Sc2RuHg (space group P4/mmm) by r2SCAN → width of the photon-energy interval showing hyperbolic behaviour 0.00 eV, CIE 1976 a,b chroma 5, perceptual lightness L* 72, color coordinate a* 5, b* color value (+ yellow, − blue) 2, minimum principal-axis plasma energy ħω_p,min 4.72 eV